{"formula": "K6CrP4", "sg": "P63mc", "xc": "r2SCAN+rVV10", "energy above hull [meV/atom]": 26, "cohesive energy [eV/atom]": 2.58, "density [g/cm³]": 2.07}
{"formula": "Mn(OH)Br", "sg": "C2/m", "xc": "r2SCAN+U+rVV10", "energy above hull [meV/atom]": 0.0, "density [g/cm³]": 4.07}